DFT results

VBrF2 (C2/m) by r²SCAN+U+rVV10 → volume of the conventional unit cell 288.0 Å³, number of formula units Z 4
rhombohedral CaN$_2$Zr (No. 166) by r2SCAN → conventional cell volume (hexagonal axes) 159.4 Å³, number of atoms in the cell 12, volume per atom 13.28 Å³
monoclinic Ba$_2$La$_3$N$_3$O$_3$Sr (No. 8) by vdW-DF2 → cell volume (Z = 2) 499.0 Å³, volume per atom 20.79 Å³
cubic BiCu$_2$Ni (No. 225) by PBEsol → conventional cell volume (16 atoms) 238.5 Å³, volume per atom 14.91 Å³
SrCu2SiTe4 (#23) by SOGGA → conventional cell volume 429.8 Å³, number of formula units Z 2
tetragonal Bi$_4$GeHg$_2$Pb (No. 82) by LDA → unit-cell volume (Z = 2) 564.3 Å³, volume per atom 35.27 Å³
L12 GaPt$_3$ by PBE → cell volume V (4 atoms) 61.23 Å³, volume per atom 15.31 Å³
Ni2Be4P (P4/mmm) by r2SCAN → volume of the unit cell (7 atoms) 70.28 Å³